Calculated properties

GGA-PBE gives trigonal tellurium (P3_121, no. 152) a cell volume V of 104.2 Å³, a number of atoms in the cell of 3 and a volume per atom of 34.73 Å³.

rev-vdW-DF2 gives Sr2SeI2 (C2/m, no. 12) a cell volume V (10 atoms) of 384.0 Å³.

r2SCAN+U predicts that CuMoO4 (P-1) has a cell volume V of 306.5 Å³ and a number of atoms in the cell of 24.

WC predicts that AlN (aluminium nitride) has a cell volume V of 42.16 Å³, a number of atoms in the cell of 4 and a volume per atom of 10.54 Å³.

PET-MAD-S 1.6 (machine-learned potential) gives NH4At (Imm2, no. 44) a cell volume V (Z = 2) of 214.7 Å³ and a volume per atom of 17.89 Å³.

r2SCAN+rVV10 predicts that SrMg2Bi2 (P-3m1, no. 164) has a cell volume V of 158.2 Å³ and a number of atoms in the cell of 5.

GGA-PBEsol gives Ti2Ta2Zn (Fmmm, no. 69) a cell volume V (Z = 4) of 329.7 Å³.

GGA-PBEsol gives Pt5In (C2/m, no. 12) a cell volume V of 187.8 Å³ and a number of formula units Z of 2.

GGA-PBEsol gives Ba2SiSe5 (Cm, no. 8) a cell volume V of 475.4 Å³, a number of atoms in the cell of 16 and a volume per atom of 29.72 Å³.

r2SCAN+U+rVV10 predicts that CoSnO4 (R-3m, no. 166) has a cell volume V (hexagonal axes) of 206.8 Å³ and a number of atoms in the cell of 18.

r2SCAN+rVV10 predicts that Ga2SnBr4 (C2/m, no. 12) has a cell volume V (Z = 2) of 412.2 Å³.

r²SCAN gives BiMgTe2I (C2/m, no. 12) a cell volume V (20 atoms) of 682.2 Å³.